First-principles data

Task: estimate the CCSD(T) embedded in RPA+ result for Mg interstitial migration in zincblende zinc sulphide (q = +2) (remark: this method missed its lab check).
Answer: 3D migration barrier 0.94 eV

Q: What does r2SCAN meta-GGA give for Cl migration by the vacancy mechanism in ZnSe (zinc-blende, on Se's site, paired with a vacancy of Se, charge +1) (remark: this method missed its lab check)?
A: The 3D migration barrier is 2.23 eV.

Q: What does CCSD(T) embedded in RPA+ give for C interstitial migration in θ-aluminum oxide (q = -2) (remark: this method missed its lab check)?
A: The ΔEm ([0 1 0] direction) is 1.28 eV.

Q: What does RPA+ on r²SCAN's orbitals give for Ru interstitial migration in bulk 2H-molybdenum disulphide (q = 0) (remark: At the highest saddle the closed shell isn't the lowest electronic state; If the spin changes on the way, to 2 unpaired electrons, the barrier in r2SCAN could be as low as 0.87 eV; If the spin changes on the way, to 2 unpaired electrons, the barrier in HSE06 could be as low as 0.78 eV; r2SCAN's gap at that k-point is only 0.34 eV in one structure, and the RPA is unsure at small gaps; this method missed its lab check)?
A: The activation energy for migration in the (0 0 1) plane is 1.04 eV.